DFT results

When a Bi antisite on the Sc site in BiScO3 in R3c, rhombohedral is calculated with r²SCAN, against HSE06's band edges, the defect's donor level, below the conduction-band bottom is 2.73 eV, the defect's acceptor level, above the valence-band top is 3.49 eV and the defect's deepest level, from the nearer band edge is 1.56 eV.
We ran r²SCAN, against HSE06's band edges on Al on Zn's site in Zn3TeS2 in Cc and found that its defect's donor level, below the conduction-band bottom is 0.07 eV, its defect's acceptor level, above the valence-band top is 2.51 eV and its defect's deepest level, from the nearer band edge is 0.07 eV.
When interstitial Ni in Sb16Se21S3 in P-1 is calculated with r²SCAN+rVV10, against HSE06's band edges, the defect's donor level, below the conduction-band bottom is 0.75 eV and the defect's deepest level, from the nearer band edge is 0.73 eV.
We ran r²SCAN, against HSE06's band edges on an interstitial H atom in Na2Nb2MoO6 in C2221, orthorhombic and found that its defect's donor level, below the conduction-band bottom is 0.71 eV, its defect's acceptor level, above the valence-band top is 1.79 eV, its defect's deepest level, from the nearer band edge is 0.71 eV and its formation energy of interstitial H⁺ at the valence-band top is 1.60 eV.
We ran r²SCAN, against HSE06's band edges on an interstitial O atom in zinc-blende CdS in F-43m, cubic and found that its defect's donor level, below the conduction-band bottom is 1.41 eV, its defect's acceptor level, above the valence-band top is 2.00 eV and its defect's deepest level, from the nearer band edge is 0.70 eV.